Simulation summary

crystal	symmetry	theory	theoretical band-gap energy [eV]
GeLu2O5	C2/c, monoclinic	DFT-r2SCAN	4.3
In2Nb3S6	R32, rhombohedral	r²SCAN+rVV10	0.0
NbCu2Hg6	Immm	DFT-r2SCAN	0.0
FeH10O16P4	P-1, triclinic	DFT-HSE06	4.4